{"compound": "Ta₅Te₂", "space_group": "I4/mmm", "method": "r2SCAN+rVV10", "unit cell volume (14 atoms) [Å³]": 296.0}
{"compound": "ZnAg", "space_group": "Fd3̄m", "method": "DFT (r2SCAN)", "unit cell volume [Å³]": 504.4, "number of atoms in the cell": 32, "volume per atom [Å³]": 15.76}
{"compound": "ScPdAs", "space_group": "F4̄3m", "method": "hybrid DFT (HSE06)", "unit cell volume [Å³]": 225.9, "number of formula units Z": 4, "volume per atom [Å³]": 18.83}
{"compound": "CsAgGeF₆", "space_group": "P312", "method": "PBEsol+D3(BJ)", "unit cell volume (9 atoms) [Å³]": 172.3}
{"compound": "LaScAgGa", "space_group": "F4̄3m", "method": "DFT (r2SCAN)", "unit cell volume (16 atoms) [Å³]": 379.7}
{"compound": "InGaAl₂Sb₃As", "space_group": "Cm", "method": "DFT (PBEsol)", "unit cell volume [Å³]": 458.1, "number of formula units Z": 2}
{"compound": "CsVN₂", "space_group": "Fd3̄m", "method": "PET-MAD-S 1.6 (machine-learned potential)", "unit cell volume (Z = 8) [Å³]": 575.6, "volume per atom [Å³]": 17.99}
{"compound": "HgCd₃S₄", "space_group": "R3m", "method": "GAM", "unit cell volume (hexagonal axes) [Å³]": 653.5, "number of formula units Z": 3}
{"compound": "Ti2Pt2Cu2InAl", "space_group": "P-4m2", "method": "hybrid DFT (HSE06)", "unit cell volume [Å³]": 120.3, "number of atoms in the cell": 8}
{"compound": "CdSiN₂", "space_group": "R3m", "method": "DFT (PBE)", "unit cell volume (hexagonal axes, Z = 3) [Å³]": 150.6}
{"compound": "Ta₂W₄Mo", "space_group": "R3̄m", "method": "DFT (PBEsol)", "unit cell volume (hexagonal axes) [Å³]": 338.0, "number of formula units Z": 3}
{"compound": "TiRuNiAl", "space_group": "P4mm", "method": "MACE-MPA-0 (machine-learned potential)", "unit cell volume (4 atoms) [Å³]": 54.10}
{"compound": "Mg₂Y₃Au₃In", "space_group": "Amm2", "method": "DFT (r2SCAN)", "unit cell volume (Z = 2) [Å³]": 407.5}
{"compound": "Ba₄Ca₃MgGe₄", "space_group": "Pm", "method": "hybrid DFT (HSE06)", "unit cell volume (Z = 1) [Å³]": 388.6, "volume per atom [Å³]": 32.39}
{"compound": "FrAuUTe₃", "space_group": "Cmcm", "method": "r2SCAN+rVV10", "unit cell volume (24 atoms) [Å³]": 863.3, "volume per atom [Å³]": 35.97}
{"compound": "YPdAg₂", "space_group": "Cmcm", "method": "DFT (r2SCAN)", "unit cell volume (16 atoms) [Å³]": 320.2}